First-principles data

BaZnGe (P63/mmc), (10-11) surface, ending in half a plane of Ba over Zn by DFT-r2SCAN -> E_surf 0.74 J/m²
Ag2 Ba1 Pa2 S7 (I4/mmm) by r²SCAN+rVV10 -> conduction-band effective mass 6.50 m₀
Co1 Ni2 Pt1(100) slab (I4/mmm), film thickness 9.0 Å by optB86b-vdW -> vacuum work function 5.20 eV
Zr7Pd3 (P63mc) by DFT-r2SCAN -> density of states at the Fermi energy 0.97 per eV per atom
F12 Ni1 Sb2 (P-1) by r²SCAN+U+rVV10 -> hole effective mass m_h* at 2° from [100] 30 m₀
Hf3 Rh2 Zr2 (C2/m) by DFT-r2SCAN -> V_zz(Zr) 3.49 ×10²¹ V/m², η_Q(Zr) 0.59, magnitude of the Zr quadrupole coupling constant 14.8 MHz, highest Zr NQR frequency 4.20 MHz, V_zz(Rh) 10.1 ×10²¹ V/m², η_Q(Rh) 0.66
HoRh(110) [Pm-3m]/InVO₄(001) [Cmcm] stack by r²SCAN+rVV10 (remark: this method failed a lab check: work of separation) -> work of separation (WoS) 2.67 J/m²
Ag1 Ga6 Sn1 (P4/mmm), neutral Ga antisite on the Ag site, 32-site supercell, all Δμ = 0 relative to the elemental phases by DFT-r2SCAN (remark: doubtful) -> defect formation energy -0.09 eV
In2 La1 Mg2 (I4/mmm) by DFT-r2SCAN -> average volume of lanthanum atoms by Bader partitioning 27.2 Å³, average volume of magnesium atoms by Bader partitioning 8.7 Å³, average volume of indium atoms by Bader partitioning 44.4 Å³
B6 Hf1 Sc2 (P6/mmm) by DFT-r2SCAN -> CIE 1976 lightness 68, CIELAB a* -5, b* coordinate in CIELAB colour space -9, chroma (C*_ab) 10
TiPt₃–Ge(111) interface by r²SCAN with HSE06 band edges (remark: this method failed its lab check) -> n-type barrier height 0.75 eV, p-type barrier height -0.10 eV
Ca1 S3 Sr2 (P-3m1) by r²SCAN+rVV10 -> d_NN(Ca–S) 2.88 Å, d_NN(Sr–S) 2.99 Å
Ba2 O8 Os3 (C2/m) by PET-OMat-S (machine-learned potential) -> lowest ω_opt(Γ) (< 0 if imaginary) 87.65 cm-1
Pd3 Zn1 (I4/mmm) by DFT-r2SCAN -> N_4d(E_F) of Pd in states/(eV·Pd atom) 0.61, N_3d(E_F) of Zn in states/(eV·Zn atom) 0.006
chalcopyrite BeSiN2 (I-42d), N on Si's site, in the growth that favours it most by r²SCAN with HSE06 band edges -> midgap formation energy 7.79 eV
C₈H₈O₂ (P2₁/c), C monovacancy, crystallographic site 4e, x/a = 0.16, y/b = 0.02, z/c = 0.38 by r²SCAN+rVV10 with HSE06 band edges -> (+/0) CTL above the VBM 0.19 eV, (+/0) CTL below the CBM 3.50 eV